r²SCAN+rVV10 gives the barium samarium sulfide BaSm2S4 (space group Pnma) (300 K) an intragranular κ_lat along the a axis (grain size 100 nm) of 1.2 W/m-K, a lattice contribution to the thermal conductivity along b within one grain of size 100 nm of 3.0 W/m-K and a lattice contribution to the thermal conductivity along c within one grain of size 100 nm of 1.4 W/m-K.
r²SCAN gives the barium lanthanum platinum oxide BaLa2PtO5 (space group P4/mbm) (300 K) an intragranular κ_lat along the a axis (grain size 100 nm) of 2.1 W/m-K, a lattice contribution to the thermal conductivity along b within one grain of size 100 nm of 2.1 W/m-K and a lattice contribution to the thermal conductivity along c within one grain of size 100 nm of 2.3 W/m-K.
r²SCAN+U predicts that WP3O9 (space group Cc) (at 300 K) has a lattice contribution to the thermal conductivity along b within one grain of size 100 nm of 0.87 W/m-K.
r²SCAN gives Cr3Se3S (space group Cm) (at 300 K) (remark: metallic, and in good metals electrons carry most of the heat; the lattice part leaves out scattering by electrons, so may be too high) an intragranular κ_lat along the a axis (grain size 100 nm) of 2.8 W/m-K, a lattice contribution to the thermal conductivity along b within one grain of size 100 nm of 5.2 W/m-K and a lattice contribution to the thermal conductivity along c within one grain of size 100 nm of 2.9 W/m-K.
r²SCAN predicts that Ba4MgSi2N6 (space group Fddd) (600 K) has an intragranular κ_lat along the a axis (grain size 100 nm) of 3.0 W/m-K, a lattice contribution to the thermal conductivity along b within one grain of size 100 nm of 0.78 W/m-K and a lattice contribution to the thermal conductivity along c within one grain of size 100 nm of 0.99 W/m-K.
r²SCAN+U predicts that the calcium nickel oxide CaNi2O4 (space group P2/c) (600 K) has an intragranular κ_lat along the a axis (grain size 100 nm) of 3.1 W/m-K, a lattice contribution to the thermal conductivity along b within one grain of size 100 nm of 4.5 W/m-K and a lattice contribution to the thermal conductivity along c within one grain of size 100 nm of 2.6 W/m-K.
r²SCAN gives Cu2O (space group I41/amd) (at 300 K) an intragranular κ_lat along the a axis (grain size 100 nm) of 3.1 W/m-K, a lattice contribution to the thermal conductivity along b within one grain of size 100 nm of 3.1 W/m-K and a lattice contribution to the thermal conductivity along c within one grain of size 100 nm of 0.70 W/m-K.
r²SCAN gives the calcium lanthanum rhodium oxide Ca3LaRhO6 (space group R-3c) (300 K) an intragranular κ_lat along the a axis (grain size 100 nm) of 1.6 W/m-K, a lattice contribution to the thermal conductivity along b within one grain of size 100 nm of 1.6 W/m-K and a lattice contribution to the thermal conductivity along c within one grain of size 100 nm of 2.5 W/m-K.
r²SCAN+U gives the strontium manganese titanium oxide Sr2MnTiO6 (space group P4/mmm) (300 K) an intragranular κ_lat along the a axis (grain size 100 nm) of 5.8 W/m-K, a lattice contribution to the thermal conductivity along b within one grain of size 100 nm of 5.8 W/m-K and a lattice contribution to the thermal conductivity along c within one grain of size 100 nm of 7.6 W/m-K.
r²SCAN predicts that Ag2MgGeS4 (space group I-4) (300 K) has an intragranular κ_lat along the a axis (grain size 100 nm) of 0.62 W/m-K, a lattice contribution to the thermal conductivity along b within one grain of size 100 nm of 0.62 W/m-K and a lattice contribution to the thermal conductivity along c within one grain of size 100 nm of 0.52 W/m-K.
r²SCAN+U gives rhombohedral Fe3B7O13Cl (300 K) an intragranular κ_lat along the a axis (grain size 100 nm) of 4.9 W/m-K, a lattice contribution to the thermal conductivity along b within one grain of size 100 nm of 4.9 W/m-K and a lattice contribution to the thermal conductivity along c within one grain of size 100 nm of 5.3 W/m-K.
r²SCAN+rVV10 gives InSiTe3 (space group C2/m) (600 K) an intragranular κ_lat along the a axis (grain size 100 nm) of 1.2 W/m-K, a lattice contribution to the thermal conductivity along b within one grain of size 100 nm of 1.1 W/m-K and a lattice contribution to the thermal conductivity along c within one grain of size 100 nm of 0.38 W/m-K.
r²SCAN predicts that the gadolinium yttrium oxide Gd3YO6 (space group R-3) (300 K) has an intragranular κ_lat along the a axis (grain size 100 nm) of 5.1 W/m-K, a lattice contribution to the thermal conductivity along b within one grain of size 100 nm of 5.1 W/m-K and a lattice contribution to the thermal conductivity along c within one grain of size 100 nm of 4.7 W/m-K.
r²SCAN+rVV10 gives the barium phosphide Ba3P4 (space group Fdd2) (300 K) an intragranular κ_lat along the a axis (grain size 100 nm) of 1.0 W/m-K, a lattice contribution to the thermal conductivity along b within one grain of size 100 nm of 0.84 W/m-K and a lattice contribution to the thermal conductivity along c within one grain of size 100 nm of 1.1 W/m-K.
r²SCAN+rVV10 gives AgMg2InSe4 (space group I-42m) (at 300 K) an intragranular κ_lat along the a axis (grain size 100 nm) of 1.4 W/m-K, a lattice contribution to the thermal conductivity along b within one grain of size 100 nm of 1.4 W/m-K and a lattice contribution to the thermal conductivity along c within one grain of size 100 nm of 1.1 W/m-K.
r²SCAN predicts that LiTiO(PO4) (space group Pnma) (300 K) has an intragranular κ_lat along the a axis (grain size 100 nm) of 2.6 W/m-K, a lattice contribution to the thermal conductivity along b within one grain of size 100 nm of 3.5 W/m-K and a lattice contribution to the thermal conductivity along c within one grain of size 100 nm of 2.4 W/m-K.